First-principles data

DFT (r2SCAN) predicts that tetragonal LuRa2O3Cl [#129] has an energy above hull of 0.0 meV/atom, a cohesive energy of 5.62 eV/atom, a density of 8.01 g/cm³ and a formation energy with spin-orbit coupling of -3.177 eV/atom.